First-principles data

Within r2SCAN with HSE06 band edges, V(N) in yttrium carbodiimide (Y2(CN2)3) (space group No. 167) is found to have a (1+/0) CTL above the VBM of 3.79 eV, a donor ionization energy (1+/0) of 1.43 eV, an acceptor ionization energy (0/1-) of 4.26 eV, a (0/1-) CTL below the CBM of 0.96 eV, a (1-/2-) CTL above the VBM of 4.89 eV and a (1-/2-) CTL below the CBM of 0.33 eV.
N(Si) in SrCaSi (space group No. 62) was studied in r2SCAN with HSE06 band edges, where its (1+/0) CTL above the VBM equals 0.68 eV and its donor ionization energy (1+/0) equals 0.17 eV.
Within DFT-HSE06, V(O) in Na4MgTeO6 (space group No. 5) (direct coordinates 0.23 0.48 0.3, Wyckoff symbol 4c) (remark: further charges may be stable) is found to have a (2+/1+) CTL above the VBM of 2.05 eV, a (2+/1+) CTL below the CBM of 2.55 eV, a (1+/0) CTL above the VBM of 2.48 eV and a donor ionization energy (1+/0) of 2.12 eV.
La(Ba) in GdFeO3-type barium zirconium sulfide was studied in DFT-HSE06, where its (1+/0) CTL above the VBM equals 1.81 eV and its donor ionization energy (1+/0) equals 0.00 eV.
Within DFT-HSE06, O vacancy in ThOSe (space group P4/nmm) (remark: further charges may be stable) is found to have a (2+/1+) CTL above the VBM of 0.80 eV, a (2+/1+) CTL below the CBM of 0.81 eV, a (1+/0) CTL above the VBM of 1.43 eV and a donor ionization energy (1+/0) of 0.18 eV.
Mg on Ga's site in Zn2GaPN4 (space group I-4) was studied in r2SCAN with HSE06 band edges (remark: further charges may be stable), where its acceptor ionization energy (0/1-) equals 0.44 eV and its (0/1-) CTL below the CBM equals 3.44 eV.
Te(Cd) in Cd4Te3Se (space group No. 160) (Wyckoff site 3a, x = 0, y = 0, z = 0.74) was studied in r2SCAN+rVV10 with HSE06 band edges, where its (1-/2-) CTL above the VBM equals 1.08 eV and its (1-/2-) CTL below the CBM equals 0.11 eV.
Within DFT-HSE06, Te(Sb) in zinc-blende indium antimonide (remark: further charges may be stable) is found to have a (1+/0) CTL above the VBM of 0.36 eV and a donor ionization energy (1+/0) of 0.00 eV. As measured, InSb (F-43m) has a defect level below the conduction band of 0.6 meV (for Te, shallow donor) and a defect level below the conduction band of 0.6 meV (for Te, donor).
Pm on Sn's site in Be2Sn2As3P (space group C2) was studied in DFT-HSE06 (remark: 4f levels left out), where its acceptor ionization energy (0/1-) equals 0.03 eV and its (0/1-) CTL below the CBM equals 1.33 eV.
F(Se) in Ag2CdGeTe2Se2 (space group No. 5) was studied in DD-RSH-CAM, where its (1+/1-) CTL above the VBM equals 0.87 eV and its (1+/1-) CTL below the CBM equals 0.14 eV.
Se(As) in Ca4AsPO (space group No. 107) was studied in r2SCAN with HSE06 band edges, where its (1+/0) CTL above the VBM equals 2.02 eV and its donor ionization energy (1+/0) equals 0.01 eV.
Within DFT-r2SCAN, the Se(As)–Sn(Ga) complex in zinc-blende gallium arsenide is found to have a (2+/0) CTL above the VBM of 0.82 eV.
Zr(i) in 1T-zirconium disulfide was studied in r2SCAN+rVV10 with HSE06 band edges, where its (4+/3+) CTL above the VBM equals 1.16 eV and its (4+/3+) CTL below the CBM equals 0.52 eV.
H(i) in B3 beryllium telluride was studied in DFT-HSE06, where its (1+/1-) CTL above the VBM equals 0.94 eV and its (1+/1-) CTL below the CBM equals 1.75 eV.
V(Ge) in ternary skutterudite Rh2Ge3Se3 (site (0.01, 0.17, 0.84), multiplicity 18, Wyckoff letter f) was studied in r2SCAN with HSE06 band edges (remark: further charges may be stable), where its (1-/2-) CTL above the VBM equals 0.33 eV and its (1-/2-) CTL below the CBM equals 0.65 eV.
Within DFT-HSE06, C on O's site in IrV3O9 (space group C2/c) (site 8f at 0.1 0.39 0.91) is found to have a (1+/0) CTL above the VBM of 0.73 eV, a donor ionization energy (1+/0) of 0.94 eV, an acceptor ionization energy (0/1-) of 1.51 eV and a (0/1-) CTL below the CBM of 0.16 eV.
F on O's site in In3GaO6 (space group R-3) (site 18f at 0.02 0.2 0.4) was studied in r2SCAN with HSE06 band edges, where its (1+/0) CTL above the VBM equals 2.97 eV and its donor ionization energy (1+/0) equals 0.02 eV.
Within DFT-HSE06, the La(Hf)–Ti(Hf) complex in HZO (HfZrO4) (space group No. 7) (ordered alloy structure) (remark: the host may rearrange around La_Hf–Ti_Hf(+1)) is found to have a (1+/0) CTL above the VBM of 0.60 eV and a donor ionization energy (1+/0) of 4.98 eV.
The C(O)–Ta(Zr) complex in baddeleyite (zirconia) was studied in DFT-r2SCAN (remark: the host may rearrange around C_O–Ta_Zr(+7); C_O–Ta_Zr(+7) may not be converged), where its (7+/5+) CTL above the VBM equals 1.21 eV.
Within r2SCAN with HSE06 band edges, V(Ca) in Ca3HfZr2N6 (space group No. 12) (Wyckoff site 2a, x = 0, y = 0, z = 0) (remark: further charges may be stable) is found to have a (2+/2-) CTL above the VBM of 0.10 eV and a (2+/2-) CTL below the CBM of 1.31 eV.
H(i) in BeCdSi2P4 (space group No. 82) was studied in DFT-HSE06, where its (1+/1-) CTL above the VBM equals 1.41 eV and its (1+/1-) CTL below the CBM equals 0.65 eV.
Within r2SCAN+rVV10 with HSE06 band edges, Sb(Te) in LaGaTe2 (space group No. 11) (Wyck. 2e, frac. coords [0.72, 0.25, 0.93]) (remark: further charges may be stable) is found to have a (1+/1-) CTL above the VBM of 0.13 eV and a (1+/1-) CTL below the CBM of 1.39 eV.
Ge(Si) in non-crystalline Si3N4 (mean of the individual site values) was studied in DFT-HSE06 (remark: this method failed its lab check in oxides; a learned potential made the glass; the carrier often lies away from the defect), where its (1+/0) CTL above the VBM equals 0.33 eV, its donor ionization energy (1+/0) equals 3.87 eV, its acceptor ionization energy (0/1-) equals 3.07 eV, its (0/1-) CTL below the CBM equals 1.14 eV, its (1-/2-) CTL above the VBM equals 2.83 eV and its (1-/2-) CTL below the CBM equals 1.38 eV.
Within DFT-HSE06, the La(Hf)–La(Hf) complex in ferroelectric orthorhombic hafnium oxide is found to have a (0/2-) CTL above the VBM of 1.02 eV and a (0/2-) CTL below the CBM of 5.07 eV.
In(Zn) in ZnAl2GeN4 (space group No. 121) was studied in DFT-HSE06, where its (1+/0) CTL above the VBM equals 4.18 eV and its donor ionization energy (1+/0) equals 0.05 eV.
Within DFT-HSE06, Li(Mg) in Sr2MgH6 (space group No. 164) is found to have a (1+/1-) CTL above the VBM of 1.51 eV and a (1+/1-) CTL below the CBM of 2.21 eV.
Interstitial H in A-type Y2O3 (space group P-3m1) was studied in DFT-HSE06, where its (1+/1-) CTL above the VBM equals 3.47 eV and its (1+/1-) CTL below the CBM equals 2.27 eV.
Within DD-RSH-CAM, Ru(Zn) in zinc-blende ZnSe (space group No. 216) is found to have a (2+/1+) CTL above the VBM of 0.51 eV, a (2+/1+) CTL below the CBM of 2.54 eV, an acceptor ionization energy (0/1-) of 1.88 eV and a (0/1-) CTL below the CBM of 1.18 eV.
Br(Se) in trigonal selenium (space group No. 152) was studied in r2SCAN+rVV10 with HSE06 band edges, where its (1+/0) CTL above the VBM equals 0.60 eV, its donor ionization energy (1+/0) equals 0.97 eV, its acceptor ionization energy (0/1-) equals 0.81 eV and its (0/1-) CTL below the CBM equals 0.76 eV.
Na(Sb) in Na3SbO3 (space group No. 217) was studied in r2SCAN with HSE06 band edges (remark: further charges may be stable), where its acceptor ionization energy (0/1-) equals 1.30 eV, its (0/1-) CTL below the CBM equals 2.78 eV, its (1-/2-) CTL above the VBM equals 2.19 eV and its (1-/2-) CTL below the CBM equals 1.89 eV.
Al(P) in Ca3AlP3 (space group No. 62) (direct coordinates 0.04 0.25 0.35, Wyckoff symbol 4c) was studied in r2SCAN with HSE06 band edges, where its (2+/1+) CTL above the VBM equals 0.33 eV, its (2+/1+) CTL below the CBM equals 1.23 eV, its (1+/0) CTL above the VBM equals 0.48 eV, its donor ionization energy (1+/0) equals 1.08 eV, its acceptor ionization energy (0/1-) equals 0.99 eV and its (0/1-) CTL below the CBM equals 0.57 eV.
V(O) in ZnAlON (space group No. 26) was studied in r2SCAN with HSE06 band edges (remark: further charges may be stable), where its (2+/1+) CTL above the VBM equals 1.44 eV, its (2+/1+) CTL below the CBM equals 2.00 eV, its (1+/0) CTL above the VBM equals 1.45 eV and its donor ionization energy (1+/0) equals 1.99 eV.